Computed values

At the r²SCAN level, CdPtF6 (R-3) (at 300 K) shows a phonon frequency below which 50% of the heat is carried for a grain size of 100 nm of 41 cm^-1 and a phonon frequency below which 90% of the heat is carried for a grain size of 100 nm of 108 cm^-1.
At the r²SCAN level, the 121Sb Mössbauer spectrum of Ti5Sb3Se (P63/mcm) shows an antimony isomer shift referenced to InSb of 1.70 mm/s, an electric quadrupole interaction parameter eQV_zz for antimony of -7.06 mm/s, an electric field gradient (EFG) V<sub>zz</sub> at antimony nuclei of 16.1 ×10²¹ V/m² and a η<sub>Q</sub>(Sb) of 0.07.
At the r2SCAN+U level, PbY<sub>4</sub>Ni<sub>3</sub>O<sub>14</sub> (lead yttrium nickel oxide) (R-3m) shows a D<sub>calc</sub> of 6.34 g/cm³.
According to r2SCAN+rVV10, glassy In<sub>0.11</sub>Sb<sub>0.57</sub>Te<sub>0.18</sub>Se<sub>0.14</sub> (remark: a learned potential made the glass) has a material density of 6.07 g/cm³.
According to r²SCAN, Y<sub>12</sub>Co<sub>5</sub>Sb (yttrium cobalt antimonide) (Immm) has a shortest Co–Co distance of 2.16 angstrom, a minimum Y–Co interatomic distance of 2.73 angstrom and a minimum Y–Sb interatomic distance of 3.43 angstrom.
At the rVV10 level, Ni4TeS3 (Pm) (+0.75% uniaxial strain along [100]) shows a frequency of the lowest Γ-point optical mode (negative values denote imaginary frequencies) of 70.43 cm^-1.
According to HSE, KIF2 (P63/mmc) (-1.5% biaxial strain in the (10-10) plane) (remark: without LO-TO splitting) has a highest-frequency Γ mode without LO–TO splitting of 481 cm^-1.
According to PBEsol + spin-orbit coupling, ullmannite-type PdSbS has an rms electron speed at E<sub>F</sub> of 0.32 ×10⁶ m/s, a logarithmic moment ω<sub>ln</sub> of the Eliashberg function of 18 meV, an Allen–Dynes root-mean-square phonon frequency ω<sub>2</sub> of 23 meV, an electron-phonon coupling constant λ times mean square phonon energy of 200 meV², a phonon energy ħω where cumulative λ(ω) reaches λ/2 of 20 meV and a ħω_max of 35 meV.
According to r²SCAN, intermetallic Cu<sub>2</sub>Au<sub>4</sub>Al (I4/mmm) has a reflectivity at 450 nm of 54 %, a reflectivity at 550 nm of 62 %, a reflectivity at 633 nm of 71 % and a reflectivity at 650 nm of 73 %.
At the r²SCAN level, YMgIr (P-62m) shows a heat of formation of -0.7 eV atom⁻¹.
At the r2SCAN shifted to the HSE06 gap level, Rb<sub>3</sub>Cu<sub>2</sub>MgCl<sub>9</sub> (rubidium copper magnesium chloride) (P-3m1) shows a RI at 589 nm (polarization ⊥ c) of 0.69 and a c-axis refractive index at 589 nm of 1.16.
At the r²SCAN level, intermetallic CaTaNi<sub>10</sub> (Pmmm) shows a total magnetic moment per atom of 0.3 μB/atom.
According to a dielectric-dependent hybrid + spin-orbit coupling, the junction between NaNb<sub>0.5</sub>Sb<sub>0.5</sub>O<sub>3</sub> and NaTa<sub>0.5</sub>Sb<sub>0.5</sub>O<sub>3</sub>, strained to NaTa<sub>0.5</sub>Sb<sub>0.5</sub>O<sub>3</sub> (001) has a hole barrier from NaNb<sub>0.5</sub>Sb<sub>0.5</sub>O<sub>3</sub> into NaTa<sub>0.5</sub>Sb<sub>0.5</sub>O<sub>3</sub> of 0.139 eV, a computed energy gap of NaNb<sub>0.5</sub>Sb<sub>0.5</sub>O<sub>3</sub> of 4.894 eV and a computed energy gap of NaTa<sub>0.5</sub>Sb<sub>0.5</sub>O<sub>3</sub> of 5.507 eV.
According to r²SCAN, Sr3Pd4Al2 (C2/m) has an orbital-resolved DOS at E<sub>F</sub> for Sr 4d (eV⁻¹ per Sr atom) of 0.40, an orbital-resolved DOS at E<sub>F</sub> for Pd 4d (eV⁻¹ per Pd atom) of 0.16 and an orbital-resolved DOS at E<sub>F</sub> for Al 3p (eV⁻¹ per Al atom) of 0.65.
At the vdW-DF-cx level, the (010) surface of TaNbO<sub>5</sub> (tantalum niobium oxide) (P2<sub>1</sub>/m) (9.6 Å thick film) shows an E<sub>vac</sub> − E<sub>VBM</sub> of 6.3 eV.
At the r²SCAN level, CsRbTcO<sub>4</sub> (cesium rubidium technetium oxide) (P2<sub>1</sub>/m) shows a Cs 5p orbital occupancy per atom of 5.9, a band center ε_5p − E<sub>VBM</sub> of occupied Cs states of -9.19 eV, a Rb 4p orbital occupancy per atom of 6.0, a band center ε_4p − E<sub>VBM</sub> of occupied Rb states of -11.80 eV, a Tc 4d orbital occupancy per atom of 4.5 and a band center ε_4d − E<sub>VBM</sub> of occupied Tc states of -6.52 eV.